First-principles data

Crystal  Space group  Theory  Result
Ag2 Ba1 Se3 Si1 Te1  Cm, #8  r²SCAN+rVV10  volume of the conventional unit cell 433.6 Å³; number of formula units Z 2; volume per atom 27.10 Å³
Nb4ZnGe3  I4/mcm  r2SCAN meta-GGA  volume of the conventional unit cell 518.1 Å³; number of atoms in the cell 32
Ba2 Cu1 Ge6 Pt1  Amm2, #38  DFT (PBEsol)  volume of the conventional unit cell (Z = 2) 416.1 Å³
Ti2GeSi3  Aem2  DFT (PBEsol)  volume of the conventional unit cell 346.4 Å³; number of atoms in the cell 24
GeSe2  P21/c  rev-vdW-DF2  volume of the conventional unit cell (Z = 8) 672.1 Å³
NiSiP2  R3m  r2SCAN meta-GGA  volume of the conventional unit cell (hexagonal axes, Z = 3) 200.4 Å³
Cu1 Ni2 Ru1  P6̄m2, #187  DFT (PBEsol)  volume of the conventional unit cell (Z = 1) 46.09 Å³
CoAlB  Pmmn  r2SCAN meta-GGA  volume of the conventional unit cell 285.3 Å³; number of formula units Z 10; volume per atom 9.510 Å³
Ag6 Cd1 Li5 Sn4  Fmm2, #42  DFT (PBE)  volume of the conventional unit cell 1210 Å³; number of formula units Z 4; volume per atom 18.90 Å³
ordered Mg₀.₅Zn₀.₅Se  P4̄m2, #115  DFT-LDA  volume of the conventional unit cell 93.41 Å³; number of atoms in the cell 4
Ca1 F6 In1  Fm3̄m, #225  SCAN+rVV10  volume of the conventional unit cell 636.8 Å³; number of atoms in the cell 32; volume per atom 19.90 Å³
Al1 C1 Nb1  P4/nmm, #129  r2SCAN meta-GGA  volume of the conventional unit cell 78.41 Å³; number of formula units Z 2; volume per atom 13.07 Å³
Ge1 O8 Sn1 Zn4  C2/m, #12  r2SCAN meta-GGA  volume of the conventional unit cell 310.1 Å³; number of formula units Z 2; volume per atom 11.08 Å³
C1 Si2 Sn1  R3m, #160  r2SCAN meta-GGA  volume of the conventional unit cell (hexagonal axes) 216.4 Å³; number of atoms in the cell 12
As2 Ga3 In3 N3 P1  P1, #1  DFT (PBEsol)  volume of the conventional unit cell 220.9 Å³; number of atoms in the cell 12; volume per atom 18.41 Å³
Mo3 Nd2 O12  C2/c, #15  HSE06 hybrid DFT  volume of the conventional unit cell 998.9 Å³; number of atoms in the cell 68
IrF9  P-3m1  DFT (PBE)  volume of the conventional unit cell (20 atoms) 444.8 Å³
GeO2  C2/c  DFT (PBE)  volume of the conventional unit cell (Z = 8) 398.7 Å³; volume per atom 16.61 Å³
Al3 Ca1  P6₃/mmc, #194  r2SCAN meta-GGA  volume of the conventional unit cell 486.0 Å³; number of formula units Z 6
As1 Ni3 Zn2  R3̄m, #166  optB88-vdW  volume of the conventional unit cell (hexagonal axes, 18 atoms) 236.0 Å³
Ge2 Mo1 Si2 Ta1  Cm, #8  DFT (PBE)  volume of the conventional unit cell (Z = 2) 181.8 Å³; volume per atom 15.15 Å³
MoSi5C6  P3m1  PET-OMAD-S (machine-learned potential)  volume of the conventional unit cell (12 atoms) 128.6 Å³; volume per atom 10.72 Å³
Cs1 Lu1 Te2  P6₃/mmc, #194  r2SCAN meta-GGA  volume of the conventional unit cell 306.2 Å³; number of atoms in the cell 8
Pb3Si3C8  R3m  r2SCAN meta-GGA  volume of the conventional unit cell (hexagonal axes, Z = 3) 548.0 Å³
Ga1 Ni4 V1  P1̄, #2  PET-OMat-S (machine-learned potential)  volume of the conventional unit cell (6 atoms) 69.62 Å³
RhCu2Al  P4/mmm  DFT (PBEsol)  volume of the conventional unit cell (4 atoms) 49.73 Å³; volume per atom 12.43 Å³
Zr3ZnIn2  P4/mmm  r2SCAN meta-GGA  volume of the conventional unit cell 123.7 Å³; number of atoms in the cell 6
As2 B1 In4 P1 Sb2  Cm, #8  r²SCAN+D3(BJ)-ATM  volume of the conventional unit cell (Z = 2) 530.0 Å³; volume per atom 26.50 Å³
C8 Nb1 Si3 W4  P3m1, #156  MS-B86bl  volume of the conventional unit cell (16 atoms) 193.2 Å³
Al4 Bi2 Ga1 In1 Sb4  Cm, #8  DFT (PBEsol)  volume of the conventional unit cell 742.6 Å³; number of formula units Z 2; volume per atom 30.94 Å³
Ag2 Ba1 In2  I4/mmm, #139  DFT (PBE)  volume of the conventional unit cell 282.3 Å³; number of atoms in the cell 10
Hf1 Mo2 N4 V1  Cm, #8  r2SCAN meta-GGA  volume of the conventional unit cell (32 atoms) 325.5 Å³